Computed values

According to HISS, φ-AgIn2 (space group I4/mcm) (at 1 GPa) has a density of states N(E) averaged over approximately EF ± 0.2 eV of 0.299 states/eV per atom.

At the LDA level, W3Mo3Al2 (space group P-4m2) shows a density of states N(E) averaged over approximately EF ± 0.2 eV of 0.862 states/eV per atom.

At the r2SCAN+SOC level, Pd8InGa2 (001) (space group Immm) (film 12.1 angstroms in thickness) shows a density of states N(E) averaged over approximately EF ± 0.2 eV of 0.343 states/eV per atom.

According to LDA, SnSi2 (space group Imma) (-2.25% biaxial strain in the (001) plane) has a density of states N(E) averaged over approximately EF ± 0.2 eV of 0.159 states/eV per atom.

According to AM05, Mo3Rh (space group P63/mmc) has a density of states N(E) averaged over approximately EF ± 0.2 eV of 1.180 states/eV per atom.

According to r2SCAN, FeHfF6 (space group R-3m) (remark: doubtful: two programs disagree under PBEsol) has a density of states N(E) averaged over approximately EF ± 0.2 eV of 0.661 states/eV per atom.

According to MS0, IrRu2 (space group I4/mmm) has a density of states N(E) averaged over approximately EF ± 0.2 eV of 0.891 states/eV per atom and an average band velocity magnitude at EF of 6.185 10⁵ m/s.

According to MS-B86bl, AlZr6Sn (space group P-6m2) has a density of states N(E) averaged over approximately EF ± 0.2 eV of 0.648 states/eV per atom.

According to vdW-DF3-opt2, HfGa5 (space group Cmmm) (in the HfAl5 lattice) has a density of states N(E) averaged over approximately EF ± 0.2 eV of 0.467 states/eV per atom.

According to LDA, a (100)-oriented film of CaMg2Cu4 (approximately 13 Å thick, indexed in the ordered unit cell, with Ag on the outermost Cu sites) has a density of states N(E) averaged over approximately EF ± 0.2 eV of 0.431 states/eV per atom.

At the r2SCAN+D4+SOC level, InB3N3Sb (space group Cm) shows a density of states N(E) averaged over approximately EF ± 0.2 eV of 0.167 states/eV per atom.

According to MS-B86bl, AlSc2In (space group Pmmm) (in the MgSc2In lattice) has a density of states N(E) averaged over approximately EF ± 0.2 eV of 0.856 states/eV per atom and an average band velocity magnitude at EF of 2.793 10⁵ m/s.

According to TASK, D019 Ti3Sn (space group P63/mmc) (-2% biaxial strain in the (0001) plane) (remark: doubtful: the average over energy may be far from the value at the Fermi level itself, and can even change the other way) has a density of states N(E) averaged over approximately EF ± 0.2 eV of 0.950 states/eV per atom.

At the r2SCAN level, Hf2S (space group P63/mmc) (-1.2% uniaxial strain along [11-20]) (remark: doubtful) shows a density of states N(E) averaged over approximately EF ± 0.2 eV of 0.437 states/eV per atom.

According to r2SCAN+D3(BJ), HfZrVTe6 (space group R3) has a density of states N(E) averaged over approximately EF ± 0.2 eV of 0.449 states/eV per atom, a near-EF spin polarization of 59.19 % and a largest single-site spin moment (m_max) of 1.954 Bohr magnetons.

At the r2SCAN+rVV10 level, PdAu5 (space group Cmmm) shows a density of states N(E) averaged over approximately EF ± 0.2 eV of 0.294 states/eV per atom.

According to HISS, VNiIrPt (space group Pmmm) has a density of states N(E) averaged over approximately EF ± 0.2 eV of 0.249 states/eV per atom, a near-EF spin polarization of 5.19 % and a largest single-site spin moment (m_max) of 1.381 Bohr magnetons.

According to r2SCAN, palladium sulfide (space group P63/mmc) (biaxially strained by +2% in the (0001) plane, cell otherwise fixed) has a density of states N(E) averaged over approximately EF ± 0.2 eV of 0.534 states/eV per atom, an E(ε) − E(0) of 10.79 meV per atom and a mean in-plane stress σ∥ (positive = tensile) of 5.130 GPa.

At the LDA level, MnNiSeS (space group Pmm2) shows a density of states N(E) averaged over approximately EF ± 0.2 eV of 0.584 states/eV per atom and an average band velocity magnitude at EF of 2.918 10⁵ m/s.

At the r2SCAN level, Hf2Zr3N4 (space group P-3m1) (+3% (0001) biaxial strain) (remark: doubtful: the average over energy may be far from the value at the Fermi level itself, and can even change the other way) shows a density of states N(E) averaged over approximately EF ± 0.2 eV of 0.437 states/eV per atom.

At the PBEsol level, a (001)-oriented film of Nb3WMo2 (parent-cubic {110} orientation, with a thickness of about 14 Å) shows a density of states N(E) averaged over approximately EF ± 0.2 eV of 0.850 states/eV per atom.

At the HLE17 level, BaLaCuO4 (space group I4mm) (+3% (001) biaxial strain) shows a density of states N(E) averaged over approximately EF ± 0.2 eV of 0.265 states/eV per atom.

According to HSE06, LaCu (space group P63/mmc) has a density of states N(E) averaged over approximately EF ± 0.2 eV of 1.080 states/eV per atom.

At the PBEsol level, CoNi2Al3 (space group P4/mmm) shows a density of states N(E) averaged over approximately EF ± 0.2 eV of 0.504 states/eV per atom, an isotropic shear modulus μ (Hill approximation) of 88.48 GPa, an aggregate Young's modulus Y (VRH) of 227.9 GPa, a stiffness matrix element C11 of 253.9 GPa, a stiffness matrix element C12 of 135.4 GPa and a stiffness matrix element C13 of 151.8 GPa.

According to HSE06, Nb2RuAg (space group P4/mmm) (in the Nb2RuNi lattice) has a density of states N(E) averaged over approximately EF ± 0.2 eV of 0.622 states/eV per atom and an average band velocity magnitude at EF of 5.950 10⁵ m/s.

At the r2SCAN level, FePd3B4 (space group Pmm2) shows a density of states N(E) averaged over approximately EF ± 0.2 eV of 0.289 states/eV per atom, a near-EF spin polarization of -7.67 % and a largest single-site spin moment (m_max) of 1.938 Bohr magnetons.

According to r2SCAN+D3(BJ), VPd6In (space group P4/mmm) (external pressure of 5 GPa) has a density of states N(E) averaged over approximately EF ± 0.2 eV of 0.585 states/eV per atom, a near-EF spin polarization of 40.51 % and a largest single-site spin moment (m_max) of 1.383 Bohr magnetons.

According to PBEsol, ScAu2Zn2Ga (10-10) (space group P-3m1) (film 11.6 angstroms in thickness) has a density of states N(E) averaged over approximately EF ± 0.2 eV of 0.379 states/eV per atom.

According to HSEsol, Zr3Co2Cu3 (10-10) (space group P-62m) (film 17.0 angstroms in thickness) has a density of states N(E) averaged over approximately EF ± 0.2 eV of 0.613 states/eV per atom.

At the WC level, VAgZn2 (space group P4/mmm) shows a density of states N(E) averaged over approximately EF ± 0.2 eV of 0.586 states/eV per atom and an average band velocity magnitude at EF of 4.084 10⁵ m/s.

According to optB86b-vdW, AgIn4Sb (space group C2/m) has a density of states N(E) averaged over approximately EF ± 0.2 eV of 0.450 states/eV per atom.

At the LDA level, BaIrIn2 (space group Cmcm) shows a density of states N(E) averaged over approximately EF ± 0.2 eV of 0.530 states/eV per atom.